Computed values

r2SCAN+rVV10 gives 1L Bi2Te3 supported on NiTe2 an unrelaxed interfacial cleavage energy of 0.292 J/m², an interlayer distance of 3.388 Å, a WF of the contact of 4.661 eV and a change in E_vac after adding the 2D layer of -0.076 eV.
HSE06 predicts that BaAgSF (space group No. 129) has a calculated bandgap energy of 2.50 eV.
PBEsol predicts that the (110) surface of Ru2NiAl3 (space group P4/mmm) (8.4 Å film) has a vacuum work function of 4.90 eV.
r2SCAN predicts that Np2TcIr3P4 (space group No. 115) has a V/N of 16.4 Å³/atom.
r2SCAN gives LaYRh4In2 (space group No. 187) a zz component of the La electric-field-gradient tensor in its principal axis system of -7.25 ×10²¹ V/m², an electric field gradient asymmetry η at the lanthanum nucleus of 0.00, an abs(CQ) for La of 36.1 MHz, a highest nuclear quadrupole resonance frequency of lanthanum of 7.74 MHz, a zz component of the Y electric-field-gradient tensor in its principal axis system of -3.79 ×10²¹ V/m² and an electric field gradient asymmetry η at the yttrium nucleus of 0.00.
r2SCAN+rVV10 predicts that Tl2MnUTe4 (space group No. 10) has a current spin polarisation P of 100 %.
HSE06 predicts that RaH2SiP4O14 (space group P-1) has a calculated bandgap energy of 7.68 eV.
r2SCAN predicts that Ca7IrN6 (space group No. 72) has a root-mean-square displacement of Ca along one axis at 0 K of 0.048 Å, a root-mean-square displacement of Ir along one axis at 0 K of 0.029 Å and a root-mean-square displacement of N along one axis at 0 K of 0.060 Å.
r2SCAN+U predicts that Ag2Ni2SbO6 (space group No. 12) has a Sb–O nearest-neighbor distance of 1.97 Å, a Ni–O nearest-neighbor distance of 2.00 Å and an Ag–O nearest-neighbor distance of 2.06 Å.
r2SCAN+rVV10 predicts that C18H14MnN8O4 (space group No. 2) has a C44 of 6.4 GPa, a C55 of 12.0 GPa, a C66 of 6.5 GPa, a C14 of 2.9 GPa, a C15 of -12.6 GPa and a C16 of -5.9 GPa.
r2SCAN gives amorphous Si0.8Ga0.2O1.38N0.35 deposited on Ga2AsSb (remark: a learned potential made the glass; this method failed its lab check) a volumetric mass density of the gate dielectric of 2.655 g/cm³ and a high-frequency dielectric constant of the insulator of 2.536.
r2SCAN gives the (105) surface of ThCr2Si2-type BaRh2As2 (space group I4/mmm) an E_surf of 0.76 J/m².
r2SCAN predicts that K2AgPbF6 (space group P21/c) has a N(EF) with SOC of 0.18 per eV per atom.
r2SCAN gives NaZn(CO3)(OH) (space group No. 7) (remark: signs depend on the cell's orientation) an ionic part of the EO coefficient r23 of 2.14 pm/V, an ionic part of the EO coefficient r42 of 1.35 pm/V, an ionic part of the EO coefficient r33 of -1.62 pm/V, an ionic part of the EO coefficient r62 of 1.02 pm/V, an ionic part of the EO coefficient r21 of 1.04 pm/V and an ionic part of the EO coefficient r13 of 0.98 pm/V.
r2SCAN predicts that Ti6RhSn2 (space group No. 189) has a wavelength of the reflectance dip of 510 nm and a reflectivity at the dip of 47 %.
r2SCAN gives InPO4·2H2O (space group No. 14) (at 300 kelvin) a CV of 2.18 MJ/(m³ K).